Computed values

Crystal	Symmetry	Case	Functional	Frequency below which heat is carried (50%) [cm-1]	Frequency below which heat is carried (90%) [cm-1]
HoBi2O4Cl	P4/mmm	at 600 K	r2SCAN meta-GGA	61	334